First-principles data

Formula & Space group & Case & Method & Mean relative phonon linewidth at 300 K (dispersion-corrected r2SCAN) [%] & Fraction of the phonon thermal conductivity carried by interband tunneling at 300 K (r2SCAN BTE) [%] \\
\hline
VSbO$_3$ & R$\bar{3}$, no. 148 & temperature: 300 & Boltzmann equation in r²SCAN+rVV10 & 1.1 & 0.80 \\